DFT results

Task: estimate the r2SCAN result for Pb<sub>2</sub>ZnNpO<sub>8</sub> [Cmmm].
Answer: magnetic moment per formula unit 0.00 μB